According to r2SCANh, BaTaNbO6 (P63) has a formation energy of -3.20 eV per atom.
At the DFT (r2SCAN) level, orthorhombic Lu3Ir2Ge3 (Cmcm) shows a formation energy of -0.98 eV per atom.
At the WC level, trigonal Mg5Hg3S8 (P3m1) (remark: doubtful: it includes the strain energy of another functional's geometry) shows a formation energy of -1.03 eV per atom.
At the r2SCAN+rVV10 level, orthorhombic BiMnSn2Se5 (Cmc21) shows a formation energy of -0.46 eV per atom.
According to r2SCAN+U, Na2TiCl4 (Pbam) has a formation energy of -1.99 eV per atom.
At the DFT-PBEsol level, CoRuNi2 (Pm) shows a formation energy of 0.10 eV per atom.
According to DFT (r2SCAN), rhombohedral Li7USe6 (R3) has a formation energy of -1.41 eV per atom.
According to DFT (r2SCAN), monoclinic Na2CdO2 (P21/c) has a formation energy of -1.31 eV per atom.
At the DFT-PBEsol level, rhombohedral V2SbS (R3m) shows a formation energy of -0.41 eV per atom.
According to DFT-PBEsol, trigonal In4Al2P3Sb3 (P3m1) has a formation energy of -0.14 eV per atom.
According to DFT (r2SCAN), Sr2CoIn2O6 (C2/m) has a formation energy of -1.83 eV per atom.
At the DFT-PBEsol level, rhombohedral Fe6InSi (R-3m) shows a formation energy of -0.08 eV per atom.
At the DFT (r2SCAN) level, monoclinic PtReS4 (C2/m) (remark: doubtful: it includes the strain energy of another functional's geometry) shows a formation energy of -0.30 eV per atom.
According to DFT (r2SCAN), hexagonal HfZrSn (P-62m) has a formation energy of -0.48 eV per atom.
According to DFT (r2SCAN), MgRuAl2 (P4/mmm) has a formation energy of -0.42 eV per atom.
At the r2SCAN+rVV10 level, cubic Cs2CaSnBr6 (Fm-3m) shows a formation energy of -1.78 eV per atom.